Simulation summary

a dielectric-dependent hybrid + spin-orbit coupling predicts that the SrHf₀.₅Ti₀.₅O₃–silver niobate heterointerface, coherently strained to (001)-oriented KTa₀.₇₅Nb₀.₂₅O₃ (remark: this method failed a lab check: barrier for electrons) has a CBO (second layer − the first layer) of -1.454 eV.